Q: What does r2SCAN shifted to the HSE06 gap give for Rb2Se3O7 [P-1]?
A: The refractive index in the long-wavelength limit is 1.74, the high-frequency dielectric constant is 3.03, the refractive index at a wavelength of 589 nm is 1.77, the zero-frequency electronic birefringence Δn(0) is 0.120, the Δn(589 nm) is 0.132 and the Abbe coefficient is 32.

Q: What does r²SCAN give for Ba2CuGe2Si [Fmmm]?
A: The interband contribution to ε_2 at 0.5 eV is 17, the interband contribution to ε_2 at 0.75 eV is 24, the interband contribution to ε_2 at 1 eV is 15, the interband contribution to ε_2 at 1.25 eV is 12, the interband contribution to ε_2 at 1.5 eV is 16 and the interband contribution to ε_2 at 2 eV is 14.

Q: What does r²SCAN give for VFeIrGa [F-43m]?
A: The bare plasma frequency ω_pl is 2.61 eV, the Fermi velocity v_F (rms) is 3.06 ×10⁵ m/s and the ρλ is 24.0 ×10⁻¹⁶ Ω m².

Task: estimate the SevenNet-0 (machine-learned potential) result for ordered Hf0.2Ti0.8W [P4/mmm].
Answer: mean atomic volume 16.4 Å^3/atom

Task: estimate the r2SCAN+U result for FeVAsO6 [P42nm].
Answer: 1D u_rms(Fe) at 298 K 0.061 Å, 1D u_rms(V) at 298 K 0.058 Å, 1D u_rms(As) at 298 K 0.051 Å and 1D u_rms(O) at 298 K 0.066 Å

Q: What does r²SCAN give for LaY7O12 [C2/c]?
A: The ΔE(VB1–VB2) is 0.00 eV.

Task: estimate the HSE06 + spin-orbit coupling result for the ZnCdSe (31.25% Zn)/Zn0.25Cd0.4375Mg0.3125S0.6875Se0.3125 heterojunction, strained to InP (001).
Answer: CBO (Zn0.25Cd0.4375Mg0.3125S0.6875Se0.3125 − Zn0.3125Cd0.6875Se) 0.413 eV, VBO (Zn0.3125Cd0.6875Se − Zn0.25Cd0.4375Mg0.3125S0.6875Se0.3125) 0.507 eV, theoretical energy gap of Zn0.3125Cd0.6875Se 1.56 eV and theoretical energy gap of Zn0.25Cd0.4375Mg0.3125S0.6875Se0.3125 2.48 eV

Q: What does r2SCAN+U give for PbNiCr2O8 [P-3m1]?
A: The ΔE_f is -1.59 eV atom⁻¹.

Q: What does r²SCAN give for Hf4CuSnC2 [P-6m2]?
A: The ΔE_f is -0.66 eV atom⁻¹.

Q: What does r2SCAN+rVV10 shifted to the HSE06 gap give for CsKSiTeS2 [C2/m]?
A: The direct-transition absorption onset at α = 1 × 10⁴ cm⁻¹ is 3.31 eV, the theoretical E_onset − E_g is 0.42 eV, the direct-transition absorption onset at α = 10 × 10⁴ cm⁻¹ is 4.08 eV, the direct-transition absorption coefficient α(589 nm) is 0.00 per μm and the photovoltaic efficiency limit of a 0.5 μm film from direct optical transitions is 1.9 %.

Q: What does r2SCAN+U give for KMgVF6 [Imma]?
A: The nearest-neighbour V–F distance is 1.91 Å, the nearest-neighbour Mg–F distance is 1.93 Å and the nearest-neighbour K–F distance is 2.72 Å.

Q: What does r²SCAN give for the (001) surface of Ca2MgRuO6 [P21/c] (ending in Ca2O2 over 2 O and, on the other side, ending in 2 O over MgRu)?
A: The mean E_surf is 1.27 J m-2 and the azimuthally averaged mean surface stress (tensile > 0) is 1.1 N/m.